Calculated properties

| crystal | space group | method | result |
|---|---|---|---|
| Fe3CoB2 | Fmm2 | HSEsol | cell volume (Z = 4) 218.0 Å³; volume per atom 9.083 Å³ |
| rock-salt SrS | Fm-3m | r²SCAN | conventional cell volume (8 atoms) 220.7 Å³; volume per atom 27.58 Å³ |
| PbHgMgSiP4 | No. 82 | LDA | volume of the conventional unit cell (16 atoms) 367.1 Å³; volume per atom 22.94 Å³ |
| titanium diberyllide | No. 191 | r²SCAN | unit-cell volume (Z = 1) 34.08 Å³ |
| Bi2MoO6 | Pca21 | r²SCAN+U | volume of the unit cell (Z = 4) 501.8 Å³ |
| Li6Al5H5 | R-3m | r²SCAN+rVV10 | cell volume V (hexagonal axes) 530.9 Å³; number of formula units Z 3; volume per atom 11.06 Å³ |
| VTiNbTaO8 | No. 8 | MACE-MPA-0 (machine-learned potential) | unit cell volume 324.8 Å³; number of formula units Z 2 |
| Al6W | No. 63 | r²SCAN | unit-cell volume (Z = 4) 468.2 Å³ |
| filled skutterudite Os4EuP12 | - | PBE+U | conventional cell volume 538.2 Å³; number of atoms in the cell 34 |
| Zn2SeS | No. 26 | HSE06 | unit cell volume 172.0 Å³; number of formula units Z 2 |
| CdI2-type silicon disulfide | No. 164 | rev-vdW-DF2 | cell volume V 54.48 Å³; number of atoms in the cell 3 |
| VPd3Ni2Ge3 | Amm2 | PBEsol | unit-cell volume (Z = 2) 248.1 Å³ |
| Al2Ni3CuTi2 | No. 115 | r²SCAN-L | unit cell volume 102.4 Å³; number of atoms in the cell 8 |
| rock salt lanthanum bismuthide | - | r²SCAN+rVV10 | unit cell volume 292.1 Å³; number of atoms in the cell 8 |
| Al3BC3 | No. 194 | r²SCAN | unit cell volume (14 atoms) 158.5 Å³ |
| MnTeO4 | No. 13 | HSE06 | volume of the unit cell 141.6 Å³; number of formula units Z 2 |
| FeWN2 | P63/mmc | r²SCAN | volume of the conventional unit cell (8 atoms) 78.56 Å³ |
| Pt5Ca | No. 191 | PW91 | volume of the conventional unit cell (Z = 1) 111.3 Å³ |
| SnCa3 | No. 221 | r²SCAN | volume of the unit cell (4 atoms) 124.9 Å³ |
| Mo2NbO8 | No. 164 | rev-vdW-DF2 | conventional cell volume 174.1 Å³; number of formula units Z 1; volume per atom 15.83 Å³ |
| BiAg2O3 | No. 7 | r²SCAN | volume of the conventional unit cell 365.2 Å³; number of atoms in the cell 24; volume per atom 15.22 Å³ |
| PbMg | No. 51 | PBEsol | unit cell volume 100.9 Å³; number of atoms in the cell 4 |
| Ru2MoNb3 | No. 65 | r²SCAN | cell volume 192.4 Å³; number of atoms in the cell 12 |
| InTb6Si2 | No. 71 | r²SCAN | volume of the conventional unit cell (36 atoms) 957.2 Å³ |